Computed values

SrCaNi2As2 (P-3m1) / r2SCAN meta-GGA / shear modulus: 40.7 GPa / Young's modulus: 104 GPa / Poisson ratio: 0.28 / density: 5.36 g/cm³ / hydrostatic bulk modulus: 75.0 GPa / universal anisotropy index: 0.22
Hf2IrIn (P4/mmm) / r2SCAN meta-GGA / shear modulus: 71.4 GPa / Young's modulus: 183 GPa / Poisson ratio: 0.28 / density: 14.2 g/cm³ / hydrostatic bulk modulus: 140 GPa / universal anisotropy index: 0.08
Ni₂Cu₃Zn₄ (C2/m) / r2SCAN meta-GGA / shear modulus: 53.4 GPa / Young's modulus: 143 GPa / Poisson ratio: 0.34 / density: 8.80 g/cm³ / hydrostatic bulk modulus: 152 GPa / universal anisotropy index: 3.6
germanium tetrafluoride (GeF₄) (I4̄3m) / r2SCAN+rVV10 / shear modulus: 5 GPa / Young's modulus: 14 GPa
barium orthothiophosphate (Ba₃P₂S₈) (P2₁/c) / r2SCAN+rVV10 / shear modulus: 20.0 GPa / Young's modulus: 50.7 GPa / Poisson ratio: 0.27 / density: 3.64 g/cm³ / hydrostatic bulk modulus: 36.2 GPa / universal anisotropy index: 0.33
NiAs-type barium oxide (P6₃/mmc) / r2SCAN+rVV10 / shear modulus: 31 GPa / Young's modulus: 82 GPa [expt.: BaO (cubic, Fm-3m): shear modulus = 36 GPa (single crystal, 298 K, Hill average from single-crystal moduli)]
Sc₃CoCu₂ (Cmmm) / r2SCAN meta-GGA / shear modulus: 42.8 GPa / Young's modulus: 112 GPa / Poisson ratio: 0.30 / density: 5.37 g/cm³ / hydrostatic bulk modulus: 95.3 GPa / universal anisotropy index: 0.37
Cs₂NaVF₆ (C2/m) / r2SCAN+U / shear modulus: 18.4 GPa / Young's modulus: 47.6 GPa / Poisson ratio: 0.30 / density: 4.38 g/cm³ / hydrostatic bulk modulus: 38.8 GPa / universal anisotropy index: 0.10
LaSc₅Al₄ (P4/mmm) / r2SCAN meta-GGA / shear modulus: 41.3 GPa / Young's modulus: 102 GPa / Poisson ratio: 0.23 / density: 3.65 g/cm³ / hydrostatic bulk modulus: 63.0 GPa / universal anisotropy index: 2.3
MgMn₂Br₆ (C2/m) / r2SCAN+U+rVV10 / shear modulus: 11.9 GPa / Young's modulus: 30.1 GPa / Poisson ratio: 0.27 / density: 4.22 g/cm³ / hydrostatic bulk modulus: 19.3 GPa / universal anisotropy index: 2.6
Y₃GeOS (P2₁/m) / r2SCAN meta-GGA / shear modulus: 46.0 GPa / Young's modulus: 114 GPa / Poisson ratio: 0.24 / density: 4.76 g/cm³ / hydrostatic bulk modulus: 71.2 GPa / universal anisotropy index: 0.40
Rh2TiAl (I4/mmm) / r2SCAN meta-GGA / shear modulus: 99.0 GPa / Young's modulus: 257 GPa / Poisson ratio: 0.30 / density: 8.31 g/cm³ / hydrostatic bulk modulus: 215 GPa / universal anisotropy index: 0.51
gamma-yttrium trihydride (P3̄c1) / r2SCAN meta-GGA / shear modulus: 57.8 GPa / Young's modulus: 140 GPa / Poisson ratio: 0.21 / density: 3.99 g/cm³ / hydrostatic bulk modulus: 81.5 GPa / universal anisotropy index: 0.52 [expt.: density = 3.946 g/cm³ (hexagonal), bulk modulus = 71.9 GPa (hexagonal (hcp metal sublattice), pressure derivative 5.0, equation of state fit)]
NbVTe₂Cl₆O₂F₈ (Cm) / r2SCAN+rVV10 / shear modulus: 8 GPa / Young's modulus: 22 GPa
ZrFeGe2 (P4/nmm) / r2SCAN meta-GGA / shear modulus: 79.6 GPa / Young's modulus: 197 GPa / Poisson ratio: 0.24 / density: 7.29 g/cm³ / hydrostatic bulk modulus: 126 GPa / universal anisotropy index: 0.47
Ba2SrAl2Sn2 (Immm) / r2SCAN meta-GGA / shear modulus: 21.7 GPa / Young's modulus: 53.5 GPa / Poisson ratio: 0.23 / density: 4.46 g/cm³ / hydrostatic bulk modulus: 33.0 GPa / universal anisotropy index: 0.42